{"formula": "Cu3IrZn4", "sg": "Pmma", "xc": "DFT (r2SCAN)", "average Bader charge of Ir [e]": -1.02, "average Bader charge of Cu [e]": -0.06, "average Bader charge of Zn [e]": 0.30}
{"formula": "CeCu4EuSi4", "sg": "P4/mmm", "xc": "DFT (r2SCAN)", "average Bader charge of Ce [e]": 1.50, "average Bader charge of Eu [e]": 1.36, "average Bader charge of Cu [e]": -0.28, "average Bader charge of Si [e]": -0.43}
{"formula": "GeMn3O6", "sg": "R3", "xc": "r²SCAN+U", "average Bader charge of Mn [e]": 1.71, "average Bader charge of Ge [e]": 2.51, "average Bader charge of O [e]": -1.27}
{"formula": "K3Hg2SbO6", "sg": "C2/m", "xc": "DFT (r2SCAN)", "average Bader charge of K [e]": 0.84, "average Bader charge of Hg [e]": 0.93, "average Bader charge of Sb [e]": 2.93, "average Bader charge of O [e]": -1.22}
{"formula": "Ag2CuS4Sn", "sg": "I-4", "xc": "DFT (r2SCAN)", "average Bader charge of Ag [e]": 0.46, "average Bader charge of Cu [e]": 0.63, "average Bader charge of Sn [e]": 1.54, "average Bader charge of S [e]": -0.77}
{"formula": "CaMg8Pd4", "sg": "I4/mmm", "xc": "DFT (r2SCAN)", "average Bader charge of Ca [e]": 1.33, "average Bader charge of Mg [e]": 1.30, "average Bader charge of Pd [e]": -2.92}
{"formula": "C32H36N8O2Tl2", "sg": "P-1", "xc": "r²SCAN+rVV10", "average Bader charge of Tl [e]": 1.12, "average Bader charge of C [e]": 0.04, "average Bader charge of O [e]": -1.20, "average Bader charge of N [e]": -0.48, "average Bader charge of H [e]": 0.07}
{"formula": "MnIr2Zn", "sg": "Fm-3m", "xc": "DFT (r2SCAN)", "average Bader charge of Mn [e]": 0.98, "average Bader charge of Ir [e]": -0.78, "average Bader charge of Zn [e]": 0.57}
{"formula": "CoIr3Ru", "sg": "C2/m", "xc": "DFT (r2SCAN)", "average Bader charge of Co [e]": 0.44, "average Bader charge of Ru [e]": 0.27, "average Bader charge of Ir [e]": -0.23}
{"formula": "AgCoF5", "sg": "C2/c", "xc": "r²SCAN+U", "average Bader charge of Ag [e]": 1.33, "average Bader charge of Co [e]": 2.01, "average Bader charge of F [e]": -0.67}
{"formula": "Y3Mg3AgAl2", "sg": "P-62m", "xc": "DFT (r2SCAN)", "average Bader charge of Y [e]": 1.48, "average Bader charge of Mg [e]": 1.30, "average Bader charge of Ag [e]": -3.04, "average Bader charge of Al [e]": -2.64}
{"formula": "Gd3P4Pd7", "sg": "C2/m", "xc": "DFT (r2SCAN)", "average Bader charge of Gd [e]": 1.67, "average Bader charge of Pd [e]": -0.32, "average Bader charge of P [e]": -0.69}
{"formula": "Fe6NiPt5", "sg": "Immm", "xc": "DFT (r2SCAN)", "average Bader charge of Fe [e]": 0.71, "average Bader charge of Ni [e]": -0.03, "average Bader charge of Pt [e]": -0.84}
{"formula": "Au4Ga7La3", "sg": "C2/m", "xc": "DFT (r2SCAN)", "average Bader charge of La [e]": 1.55, "average Bader charge of Au [e]": -1.21, "average Bader charge of Ga [e]": 0.03}
{"formula": "AsBaNi2Sb", "sg": "I4mm", "xc": "DFT (r2SCAN)", "average Bader charge of Ba [e]": 1.30, "average Bader charge of Ni [e]": -0.08, "average Bader charge of Sb [e]": -0.43, "average Bader charge of As [e]": -0.70}
{"formula": "SnTa6Ti", "sg": "Amm2", "xc": "DFT (r2SCAN)", "average Bader charge of Ti [e]": 1.01, "average Bader charge of Ta [e]": -0.01, "average Bader charge of Sn [e]": -0.92}
{"formula": "Ru2ScSi", "sg": "P4/mmm", "xc": "DFT (r2SCAN)", "average Bader charge of Sc [e]": 1.49, "average Bader charge of Ru [e]": -0.83, "average Bader charge of Si [e]": 0.16}
{"formula": "Y4SnS2", "sg": "Cmcm", "xc": "r²SCAN+rVV10", "average Bader charge of Y [e]": 1.45, "average Bader charge of Sn [e]": -2.24, "average Bader charge of S [e]": -1.79}
{"formula": "As3BaZn3", "sg": "Pm-3n", "xc": "DFT (r2SCAN)", "average Bader charge of Ba [e]": 1.51, "average Bader charge of Zn [e]": 0.43, "average Bader charge of As [e]": -0.94}
{"formula": "BaSrGa4O8", "sg": "P-31m", "xc": "DFT (r2SCAN)", "average Bader charge of Ba [e]": 1.62, "average Bader charge of Sr [e]": 1.68, "average Bader charge of Ga [e]": 1.91, "average Bader charge of O [e]": -1.37}
{"formula": "AgNiZr", "sg": "P4/nmm", "xc": "DFT (r2SCAN)", "average Bader charge of Zr [e]": 1.54, "average Bader charge of Ni [e]": -0.91, "average Bader charge of Ag [e]": -0.63}
{"formula": "BiMgPt5", "sg": "P4/mmm", "xc": "DFT (r2SCAN)", "average Bader charge of Mg [e]": 1.67, "average Bader charge of Pt [e]": -0.49, "average Bader charge of Bi [e]": 0.79}
{"formula": "Ba2Pt3Zn6", "sg": "P-62m", "xc": "DFT (r2SCAN)", "average Bader charge of Ba [e]": 1.28, "average Bader charge of Pt [e]": -1.23, "average Bader charge of Zn [e]": 0.19}
{"formula": "SrLa2Ir9", "sg": "R-3m", "xc": "DFT (r2SCAN)", "average Bader charge of Sr [e]": 1.39, "average Bader charge of La [e]": 1.55, "average Bader charge of Ir [e]": -0.50}
{"formula": "Cr3GeNa3O8", "sg": "R-3m", "xc": "r²SCAN+U", "average Bader charge of Na [e]": 0.87, "average Bader charge of Cr [e]": 1.84, "average Bader charge of Ge [e]": 2.45, "average Bader charge of O [e]": -1.32}
{"formula": "AgIrO3", "sg": "P-1", "xc": "DFT (r2SCAN)", "average Bader charge of Ag [e]": 0.77, "average Bader charge of Ir [e]": 1.97, "average Bader charge of O [e]": -0.91}
{"formula": "C2O6RbSc", "sg": "C2/c", "xc": "DFT (r2SCAN)", "average Bader charge of Rb [e]": 0.89, "average Bader charge of Sc [e]": 2.22, "average Bader charge of C [e]": 2.39, "average Bader charge of O [e]": -1.32}
{"formula": "IrNb2Zn", "sg": "Pmmm", "xc": "DFT (r2SCAN)", "average Bader charge of Nb [e]": 0.88, "average Bader charge of Ir [e]": -1.43, "average Bader charge of Zn [e]": -0.32}
{"formula": "BaAu2Br8", "sg": "I422", "xc": "r²SCAN+rVV10", "average Bader charge of Ba [e]": 1.57, "average Bader charge of Au [e]": 0.57, "average Bader charge of Br [e]": -0.34}
{"formula": "La4Mn3TiO12", "sg": "P-1", "xc": "r²SCAN+U", "average Bader charge of La [e]": 2.15, "average Bader charge of Mn [e]": 1.71, "average Bader charge of Ti [e]": 2.35, "average Bader charge of O [e]": -1.34}
{"formula": "orthorhombic GeS2", "sg": "Fdd2", "xc": "r²SCAN+rVV10", "average Bader charge of Ge [e]": 1.42, "average Bader charge of S [e]": -0.71}
{"formula": "O9RhSr3Ti2", "sg": "P4/mmm", "xc": "DFT (r2SCAN)", "average Bader charge of Sr [e]": 1.64, "average Bader charge of Rh [e]": 1.68, "average Bader charge of Ti [e]": 2.33, "average Bader charge of O [e]": -1.25}